monoclinic Ca2PdSn3 intermetallic in Cm
functional: r²SCAN
mean atomic volume: 25.4 A^3/atom

rhombohedral strontium ruthenium oxide Sr4RuO6 in R-3c, (10-11) surface, Sr-terminated, with O beneath and, on the other side, O-terminated, with 2 Sr beneath
functional: r²SCAN
mean E_surf: 1.14 J m⁻²
mean tensile surface stress τ (in-plane average): 0.6 N/m

VWAs4 in Cm
functional: r²SCAN
remark: metallic, and in good metals electrons carry most of the heat
bulk-to-shear modulus ratio: 1.42
v_l: 5.49 km s⁻¹
v_t: 3.31 km s⁻¹
average speed of sound: 3.66 km s⁻¹
Debye temperature (Θ_D): 427 K
minimal lattice thermal conductivity (k_min): 1.0 W/m·K

CoPt(100)/scandium(III) sulfide (001)
functional: r²SCAN+rVV10 with HSE06 band edges
remark: this method failed a lab check: a barrier's change between two metals on one substrate
barrier height Φ_Bn: 0.48 eV
barrier height Φ_Bp: 1.45 eV

trigonal La6Co2Pt intermetallic in P-31m
functional: r²SCAN+rVV10
calculated band gap: 0.00 eV

hexagonal V3Hf3GeSi2 in P-62m
functional: r²SCAN
ρ: 9.049 g/cc
average nearest-neighbor distance: 2.642 Å
lattice parameter a: 7.111 Å
lattice constant c: 3.424 Å
mean distance d_avg of the 11 nearest atoms from the V site: 2.908 Å

monoclinic C18H8Cl2CuI2N2O2 in P2_1/c
functional: r²SCAN+rVV10
number of 2p electrons per nitrogen atom in filled states: 3.3
DOS-weighted average of E − E_VBM over occupied N 2p states: -5.53 eV
number of 1s electrons per hydrogen atom in filled states: 0.6
DOS-weighted average of E − E_VBM over occupied H 1s states: -6.65 eV
number of 3d electrons per copper atom in filled states: 9.3
DOS-weighted average of E − E_VBM over occupied Cu 3d states: -2.84 eV

CaSnF6 in R-3, electrons
functional: HSE06 + spin-orbit coupling
thermoelectric power (TEP) at 600 K with doping of 1e+18 per cubic centimetre: -540 uV/K
thermoelectric power (TEP) at 600 K with doping of 1e+19 per cubic centimetre: -343 uV/K
thermoelectric power (TEP) at 600 K with doping of 1e+20 per cubic centimetre: -160 uV/K
thermoelectric power (TEP) at 600 K with doping of 1e+21 per cubic centimetre: -44 uV/K

Fe6RhPd5 in Immm
functional: r²SCAN + spin-orbit coupling
spin contribution to the magnetization: 1.53 T

tetragonal SrCuSn3 intermetallic in I4mm
functional: r²SCAN
position of the reflectivity dip: 690 nm
reflectivity at the dip wavelength: 58 %

monoclinic PbMoSe3Te in Pm
functional: SevenNet-0 (machine-learned potential)
remark: doubtful: it includes the strain energy of another functional's geometry
formation enthalpy: -0.32 eV atom⁻¹

hexagonal yttrium beryllium chromium sulfide Y3BeCrS7 in P6_3
functional: r²SCAN
magnetic moment per atom: 0.00 μB/atom

tetragonal plutonium antimonide PuSb in P4/mmm
functional: MACE-MPA-0 (machine-learned potential)
relative energy E_rel (reference: Pm-3m structure): -11.94 meV per atom

MgZrO3 in R3c
functional: r²SCAN
calculated band gap: 5.31 eV

monoclinic AgCuIn2S2Te2 in C2
functional: MACE-MPA-0 (machine-learned potential)
Debye temperature from elastic constants: 184.2 K

rhombohedral KZnP3O9 in R3
functional: r²SCAN
EFG V_zz (K): -2.67 ×10²¹ V/m²
K-site field-gradient asymmetry parameter: 0.00
K quadrupolar coupling magnitude: 3.90 MHz
maximum potassium nuclear quadrupole resonance (NQR) frequency: 1.95 MHz
EFG V_zz (Zn): 0.41 ×10²¹ V/m²
Zn-site field-gradient asymmetry parameter: 0.00